Calculated properties

Q: What does hybrid DFT (HSE06) give for LiRhTeO₆ in P3̄1c?
A: The computed least direct gap is 0.54 eV.

Task: estimate the hybrid DFT (HSE06) result for PdGeSe in P2₁/c.
Answer: computed band gap 0.00 eV